Computed values

PBE+D3 predicts that double perovskite Ba2MgWO6 (Fm-3m) (remark: the highest of several) has a LO phonon at Γ of 692 cm⁻¹.
r²SCAN predicts that AgPt (P4/nmm, No. 129) has an elastic constant C13 of 138.0 GPa, an elastic constant C33 of 207.5 GPa, an elastic constant C44 of 61.17 GPa, a Poisson's ratio (Hill average) of 0.356, a longitudinal speed of sound in a polycrystal of 3.928 km/s and a transverse speed of sound in a polycrystal of 1.857 km/s.
r²SCAN gives YB2C4 (Cmcm, No. 63) (partner: sapphire(0001)) a work of adhesion to sapphire(0001) by r2SCAN of 2.30 J/m².
BLYP predicts that K3In2Br5 (I4/mmm) (+3.38% shear strain between [110] and [001]) has a calculated smallest direct gap of 2.219 eV.
r²SCAN+rVV10 gives RbCu3Se2 (P-3m1, No. 164) a vibrational free energy (50 K) of 23 meV/atom, a vibrational free energy (100 K) of 15 meV/atom, a vibrational free energy (200 K) of -12 meV/atom, a vibrational free energy (298 K) of -51 meV/atom, a vibrational free energy (600 K) of -214 meV/atom and a vibrational free energy (1000 K) of -491 meV/atom.
r²SCAN+rVV10 gives Sb3Te2S2 (C2/m, No. 12) a resistivity times mean free path along worst axis of 128 ×10⁻¹⁶ Ω m².
HSE06 + spin-orbit coupling gives free carriers (electrons) in Mg6ZrO8 (Fm-3m, No. 225) a Seebeck coefficient at 600 K (doping 1e+18 per cm³) of -468 μV/K, a Seebeck coefficient at 600 K (doping 1e+19 per cm³) of -275 μV/K and a Seebeck coefficient at 600 K (doping 1e+20 per cm³) of -121 μV/K.
r²SCAN with HSE06 band edges gives a nitrogen dopant on an oxygen site in potassium germanyl phosphate (Pna2_1, No. 33) (Wyckoff position 4a (0.11, 0.81, 0.53)) a unpaired electrons (charge +1) of 0.00, a unpaired electrons (charge 0) of 1 and a unpaired electrons (charge -1) of 0.00.
r²SCAN gives a (100) film of CdHgS2 (about 10 Å thick ({110} on the underlying cubic axes)) a calculated smallest direct gap of 1.249 eV.
r²SCAN predicts that double perovskite NaLa2OsO6 (11-3) (O-terminated, with 2 O beneath) has a moment within spheres of topmost atoms (Os) of 1.17 μB.
r²SCAN+rVV10 predicts that CsMg4AsP2 (P4/mmm) has an energy above hull of 18 meV/atom, a cohesive energy of 3.09 eV/atom and a density of 2.99 g/cm³.
r²SCAN with HSE06 band edges gives the hafnium/hafnium oxide interface (remark: a learned potential made the glass; doubtful) a hole barrier of 4.417 eV.
r²SCAN+U predicts that manganese(III) metaphosphate (P-1, No. 2) has a mean spins with what they induce (Mn) of 4 μB.
HSE predicts that CsMo2O3(PO4)2 (P2_1/c, No. 14) has a calculated least direct gap of 2.49 eV.
r²SCAN+rVV10 gives glassy 66.7HfO2–11.1Al2O3–15.6ZrO2–6.7SiO2 (mol%) (remark: a learned potential made the glass; this method failed its lab check; its conductivities tend to be low) a Allen-Feldman thermal conductivity (600 K) of 0.984 W/(m K).
r²SCAN gives Na3UV2S6 (C2/m, No. 12) an other spins edge below the valence band top of 1.66 eV and an other spins edge above the conduction band bottom of 0.59 eV.
r²SCAN+rVV10 predicts that tungsten sulfoselenide (P-3m1, No. 164) has a mean Bader charge (W) of 1.32 e, a mean Bader charge (Se) of -0.57 e and a mean Bader charge (S) of -0.74 e.
r²SCAN predicts that Gd3YO6 (Ia-3, No. 206) has a formation energy of -3.76 eV per atom.
r²SCAN gives Fe4Zn (Fmmm, No. 69) a width of hyperbolic range of 0.00 eV and a mean interband ε2 from 800 to 2500 nm of 27.
r²SCAN+U gives SrMn4O8 (C2/m) a Curie Weiss temperature of 79 K.
r²SCAN+rVV10 and HSE06 predicts that Na6MnTe4 (P6_3mc, No. 186) has an elastic constant (C11) of 38.4 GPa, an elastic constant (C12) of 21.7 GPa, an elastic constant (C13) of 14.9 GPa, an elastic constant (C33) of 27.8 GPa and an elastic constant (C44) of 8.3 GPa.
r²SCAN gives Sc3Ir2Sn3 (P-62m, No. 189) (remark: metallic, and in good metals electrons carry most of the heat) an electronic thermal conductivity by Wiedemann Franz at 300 K (PBEsol) of 36 W/(m K), a bulk over shear modulus of 1.86, a longitudinal sound speed of 4.58 km/s, a transverse sound speed of 2.56 km/s, a mean sound speed of 2.85 km/s, a Debye temperature of 314 K and a minimum lattice thermal conductivity of 0.74 W/(m K).
r²SCAN gives Pt2AuZn6 (C2/m, No. 12) a mean Bader charge (Pt) of -0.95 e, a mean Bader charge (Au) of -0.52 e and a mean Bader charge (Zn) of 0.40 e.
r²SCAN+D4 gives chromium gallium carbide (P6_3/mmc, No. 194) an elastic constant C33 of 291 GPa, an elastic constant C44 of 105 GPa and an elastic constant C66 of 85.8 GPa.